Crystal  Symmetry  Functional  Enthalpy of formation [eV/atom]
BePtBr<sub>4</sub>  C2/c  HSE06+D3  -0.63
LuBi<sub>2</sub>O<sub>4</sub>I  P4/mmm  hybrid DFT (HSE06)  -1.91